r²SCAN predicts that Pa4CmO10 (No. 166) has a volume of the unit cell (hexagonal axes) of 611.5 Å³ and a number of atoms in the cell of 45.

r²SCAN predicts that Sr2Ti2RuN5 (No. 71) has a volume of the unit cell (Z = 2) of 274.0 Å³.

r²SCAN gives MgAg3Al (No. 123) a volume of the unit cell (Z = 2) of 170.4 Å³.

GGA-PBEsol gives GaAlO3 (No. 8) a volume of the unit cell (Z = 4) of 200.0 Å³.

r²SCAN+rVV10 gives KMnHCl2 (P4/mmm) a volume of the unit cell (5 atoms) of 98.75 Å³.

r²SCAN gives Y2Ni3Ga (No. 194) a volume of the unit cell of 191.9 Å³ and a number of atoms in the cell of 12.

r²SCAN+U predicts that Zn2Ni3O8 (No. 12) has a volume of the unit cell (26 atoms) of 251.9 Å³.

r²SCAN predicts that ScTeSe (No. 8) has a volume of the unit cell (12 atoms) of 295.4 Å³.

r²SCAN+rVV10 predicts that RbSeCN (No. 8) has a volume of the unit cell of 201.2 Å³, a number of formula units Z of 2 and a volume per atom of 25.15 Å³.

r²SCAN predicts that Pd2Au2Al (No. 139) has a volume of the unit cell (Z = 2) of 156.4 Å³ and a volume per atom of 15.64 Å³.

r²SCAN gives VWO4 (Pbcn) a volume of the unit cell (Z = 4) of 252.0 Å³.

r²SCAN gives BaCuP (P63/mmc) a volume of the unit cell of 139.9 Å³, a number of atoms in the cell of 6 and a volume per atom of 23.31 Å³.

r²SCAN gives SnTa4O11 (P6322) a volume of the unit cell (Z = 2) of 418.6 Å³.

r²SCAN+D4 predicts that SbP (antimony phosphide) (No. 164) has a volume of the unit cell of 112.0 Å³ and a number of atoms in the cell of 4.

r²SCAN predicts that K2TiP2 (No. 122) has a volume of the unit cell (20 atoms) of 548.0 Å³ and a volume per atom of 27.40 Å³.

r²SCAN gives Ba8Zr7TiO24 (No. 221) a volume of the unit cell of 584.0 Å³ and a number of formula units Z of 1.